| Crystal | Symmetry | Functional | Result |
|---|---|---|---|
| CdCuF4 | No. 140 | SevenNet-0 (machine-learned potential) | unit cell volume (24 atoms) 310.0 Å³ |
| MgZnGeO4 | Cm | r2SCAN | unit cell volume 155.9 Å³; number of formula units Z 2; volume per atom 11.13 Å³ |
| Cd2AsCl | No. 122 | HISS | unit cell volume (Z = 4) 468.9 Å³; volume per atom 29.30 Å³ |
| B2 HfRu | No. 221 | revPBE | unit cell volume (Z = 1) 34.74 Å³ |
| Sr4Hf3O10 | No. 139 | r2SCAN | unit cell volume (Z = 2) 492.3 Å³ |
| Ta3NbS10 | No. 25 | SevenNet-0 (machine-learned potential) | unit cell volume 317.9 Å³; number of formula units Z 1 |
| CrSiTe3 | R-3 | PBE+D3(BJ) | unit cell volume (hexagonal axes) 780.6 Å³; number of formula units Z 6 |
| NaLuFeO3 | Cmcm | r2SCAN+U | unit cell volume (Z = 4) 373.9 Å³; volume per atom 15.58 Å³ |
| Mg2Ir3Zn6 | No. 12 | r2SCAN+SOC | unit cell volume (22 atoms) 312.8 Å³ |
| CdZn3O4 | P-4m2 | LDA | unit cell volume 98.75 Å³; number of formula units Z 1 |
| Co3ZnH | Pm-3m | PBEsol | unit cell volume 45.75 Å³; number of atoms in the cell 5 |
| PdNi2Al | No. 123 | r2SCAN | unit cell volume (Z = 1) 48.82 Å³ |
| BaSn5 | No. 191 | r2SCAN | unit cell volume (6 atoms) 182.5 Å³ |
| TaTi5Co2 | No. 115 | PBEsol | unit cell volume (Z = 1) 116.1 Å³ |
| vysotskite (PdS) | P42/m | r2SCAN | unit cell volume 278.0 Å³; number of formula units Z 8 |
| LaPdBi | No. 129 | r2SCAN | unit cell volume (Z = 2) 164.4 Å³ |